DFT results

## Li2ZnSnS4 (space group Pc)
crystal optics for second-harmonic generation (r2SCAN+rVV10's bands, shifted to HSE06's gap) results
shortest phase-matched harmonic: 680 nm
birefringence at 1550 nm: 0.047
walk-off of the best phase-matched direction at 1550 nm: 1.0 degrees